| crystal | space group | theory | result |
|---|---|---|---|
| K$_{2}$RuO$_{2}$F | P-3m1 | HSE06 hybrid DFT | volume of the conventional unit cell 84.48 Å³; number of formula units Z 1 |
| CaMgPd2H6 | R32 | DFT (PBEsol) | cell volume V (hexagonal axes) 282.3 Å³; number of formula units Z 3 |
| Y$_{3}$Ru$_{4}$Sb | R-3m | r2SCAN meta-GGA | unit-cell volume (hexagonal axes, 24 atoms) 446.4 Å³; volume per atom 18.60 Å³ |
| fcc Pb | - | r2SCAN meta-GGA | unit-cell volume (4 atoms) 124.8 Å³ |
| fluorite-type NiSi$_{2}$ | - | PET-OMat-S (machine-learned potential) | cell volume (Z = 4) 160.1 Å³ |
| KScZr2O6 | Pmm2 | MACE-MPA-0 (machine-learned potential) | unit cell volume 149.1 Å³; number of formula units Z 1 |
| Na$_{4}$AlNH$_{4}$ | Cmc2$_{1}$ | r²SCAN+rVV10 | unit cell volume 2056 Å³; number of atoms in the cell 160 |
| AlBN$_{2}$ | P-3m1 | r²SCAN+rVV10 | volume of the unit cell 86.80 Å³; number of formula units Z 2 |
| AgCuF$_{6}$ | P312 | HSE06 hybrid DFT | unit cell volume (8 atoms) 95.76 Å³ |
| 4H-SnS$_{2}$ | - | DFT-LDA | volume of the conventional unit cell (6 atoms) 130.1 Å³ |
| Al$_{5}$N$_{3}$PAs | Imm2 | r2SCAN meta-GGA | unit-cell volume (20 atoms) 281.4 Å³; volume per atom 14.07 Å³ |
| CaPb$_{2}$O$_{2}$Br$_{2}$ | C2/m | optB86b-vdW | cell volume 337.0 Å³; number of atoms in the cell 14 |